DFT results

formula & method & remark & result \\
\hline
lanthanum oxide (0001) (A-type sesquioxide structure)–copper(001) interface & r²SCAN+rVV10 with HSE06 band edges & - & φ$_{Bn}$ 2.00 eV \\
InGaP$_{2}$(001)–yttrium monosilicide interface & r²SCAN with HSE06 band edges & this method failed a lab check: a barrier's change between two contacts on one III–V crystal; this method failed a lab check: a barrier's change between two nitrides or other such compounds on Si or Ge & φ$_{Bn}$ 0.57 eV; φ$_{Bp}$ 1.16 eV \\